Calculated properties

hexagonal La2O3, face: (0 0 1)
functional: r²SCAN, with faces that PET-OMat relaxed and DFT didn't
formation energy of a 5 nm particle, from slabs that a learned potential alone relaxed: -3.611 eV per atom